Computed values

r2SCAN+U run on monoclinic NpO6RbV (space group C2, No. 5) finished: opposite-spin valence band edge below the VBM = 0.29 eV, opposite-spin conduction band edge above the CBM = 0.45 eV
r2SCAN+U run on triclinic Cs2Np3O12Pa (space group P-1, No. 2) finished: opposite-spin valence band edge below the VBM = 0.81 eV, opposite-spin conduction band edge above the CBM = 0.04 eV